First-principles data

Crystal	Space group	Case	Theory	Remark	Result	observed
ScTaP	No. 62	-	r²SCAN	-	vibrational entropy (50 K) 3.9 J/(mol K); vibrational entropy (100 K) 18.9 J/(mol K); vibrational entropy (200 K) 52.2 J/(mol K); vibrational entropy (298 K) 77.4 J/(mol K); vibrational entropy (600 K) 126.6 J/(mol K); vibrational entropy (1000 K) 164.4 J/(mol K)	-
amorphous W<sub>3</sub>BN	-	-	r²SCAN	a learned potential made the glass	states at Fermi level 0.41 per eV per atom; bare Sommerfeld coefficient 1.15 ×10⁻⁴ k_B/K per atom	-
K<sub>3</sub>Cu<sub>2</sub>NiBr<sub>9</sub>	No. 164	-	r2SCAN+U+rVV10	-	energy above hull 56 meV/atom; states at Fermi level 0.25 per eV per atom; unenhanced Sommerfeld coefficient 9.0 mJ/(mol K²); density 4.30 g/cm³	-
Ti2Si2MoC5	P3m1	-	PBEsol+DMFT	-	electronic heat capacity coefficient γ 6.83 mJ/(mol K²)	-
PdRhNi<sub>2</sub>AsP	No. 99	-	PBEsol+DMFT	-	electronic heat capacity coefficient γ 8.004 mJ/(mol K²)	-
AlSiO<sub>3</sub>	No. 162	-	harmonic phonons in HSE06 (as a correction to r2SCAN's)	-	vibrational entropy at 298 K by HSE06 53.0 J/(mol K); harmonic heat capacity at 298 K by HSE06 76.5 J/(mol K); ratio of the lowest phonon gap's upper edge to its lower (1 if there is no gap) by HSE06 1.1; highest phonon at Γ without the LO shift by HSE06 944 cm⁻¹; most imaginary phonon (negative, or 0 if there is none) by HSE06 0 cm⁻¹; lowest optical phonon at Γ (negative if imaginary) by HSE06 275 cm⁻¹	-
SrSn2P2	R-3m	-	r2SCAN+rVV10	-	energy above hull 0.0 meV/atom; cohesive energy 3.82 eV/atom; states at Fermi level 0.03 per eV per atom; unenhanced Sommerfeld coefficient 0.35 mJ/(mol K²); density 4.99 g/cm³; formation energy with spin-orbit coupling -0.617 eV/atom	-
ScNi	No. 221	-	r2SCAN, quasi-harmonic to first order, at constant pressure, with the electrons' part, if any	-	heat capacity at constant pressure at 300 K by r2SCAN 49.0 J/(mol K)	-
V	Pm-3n	-	PBEsol+DMFT	-	electronic heat capacity coefficient γ 2.913 mJ/(mol K²)	V (Im-3m): Sommerfeld coefficient = 9.82 mJ/(mol K²)
ditellurium pentoxide (Te2O5)	No. 4	-	r²SCAN	-	vibrational entropy (50 K) 9.8 J/(mol K); vibrational entropy (100 K) 33.6 J/(mol K); vibrational entropy (200 K) 86.1 J/(mol K); vibrational entropy (298 K) 132.3 J/(mol K); vibrational entropy (600 K) 234.5 J/(mol K); vibrational entropy (1000 K) 319.2 J/(mol K)	standard entropy = 132.7 J/(mol K) (298 K)
IrCo3	Imm2	-0.8% biaxial strain in the (001) plane	PBEsol+DMFT	-	electronic heat capacity coefficient γ 43.96 mJ/(mol K²)	-
amorphous SiSbTeSe (atomic ratio Si:Sb:Te:Se = 12:19:28:41)	-	-	r2SCAN+rVV10	a learned potential made the glass	vibrational entropy at 300 K 5.24 k_B per atom; zero-point energy 26.3 meV/atom	-
Y<sub>2</sub>Be<sub>2</sub>FeSi<sub>2</sub>O<sub>10</sub>	No. 14	-	r2SCAN+U	-	isochoric heat capacity (50 K) 24 J/(mol K); isochoric heat capacity (100 K) 92 J/(mol K); isochoric heat capacity (200 K) 204 J/(mol K); isochoric heat capacity (298 K) 277 J/(mol K); isochoric heat capacity (600 K) 371 J/(mol K); isochoric heat capacity (1000 K) 403 J/(mol K)	-
Sn	I4/mmm	-	r2SCAN+rVV10, harmonic, at constant volume	-	harmonic heat capacity at 298 K by r2SCAN 24.4 J/(mol K)	Sn (white, I41/amd): heat capacity = 6.45 cal/(mol K) (273 to 294 K)
GeNbSi2C3Sn	Cm	at the lattice parameters of GePbSi2C3Sn	PBEsol+DMFT	-	electronic heat capacity coefficient γ 11.360 mJ/(mol K²)	-
AgIn with Cu on 2 of 10 Ag sites and Ga on 4 of 10 In sites	-	-	r²SCAN	it fails the test of stability	volume change on forming from the elements -5.40 %; heat of formation 0.0295 eV/atom; energy above competing phases 0.089 eV/atom	-